First-principles data

According to r²SCAN+rVV10, PbTe(100) with a hexagonal C(0001) overlayer (remark: this method failed a lab check: work of separation) has a work of separation (WoS) of 0.273 J/m².

According to r²SCAN+rVV10, Ba$_{3}$As$_{14}$(011) with a bcc W(110) overlayer (remark: this method failed a lab check: work of separation) has a work of separation (WoS) of 2.58 J/m².

At the r²SCAN+rVV10 level, InP(110) with a Cs$_{2}$HgO$_{2}$(001) overlayer shows a work of separation (WoS) of 0.178 J/m², a smallest cross-interface atomic separation of 3.76 Å and an interface dipole (ID) of -1.30 eV.

At the r²SCAN+rVV10 level, P63/mmc Mg(0001) on I4/mmm Pa(110) shows a work of separation (WoS) of 2.14 J/m², a smallest cross-interface atomic separation of 3.36 Å and a ΔΦ (Mg relative to Pa) of 0.210 eV.

At the r²SCAN+rVV10 level, Si(110) with a CaS(100) overlayer, coincidence cell 2 shows a work of separation (WoS) of 0.580 J/m², a smallest cross-interface atomic separation of 2.30 Å and an interface dipole (ID) of -2.32 eV.

At the r²SCAN+rVV10 level, P63/mmc Cr2AlC(0001) on Pm-3m SrTl(111) shows a work of separation (WoS) of 2.59 J/m², a smallest cross-interface atomic separation of 2.80 Å and a ΔΦ (Cr$_{2}$AlC relative to SrTl) of 1.15 eV.

At the r²SCAN+rVV10 level, R-3c LaAlO3(10-14) on Fm-3m AgCl(110), fit 2 shows a work of separation (WoS) of 1.16 J/m², a smallest cross-interface atomic separation of 2.16 Å and an interface dipole (ID) of 0.361 eV.

According to r²SCAN+rVV10, OsSb$_{2}$(110) with a Pt(110) overlayer (remark: this method failed a lab check: work of separation) has a work of separation (WoS) of 3.32 J/m².